Calculated properties

| Crystal | Symmetry | Theory | Conventional cell volume [Å³] | Number of formula units Z |
|---|---|---|---|---|
| GeSb2Se2Te2 | I-4m2, #119 | DFT (LDA) | 374.5 | 2 |